First-principles data

AgCd2GaTe4 [I-42m] / MACE-MPA-0 (machine-learned potential) / lowest zone-centre optic mode frequency (negative when imaginary) 33.68 cm-1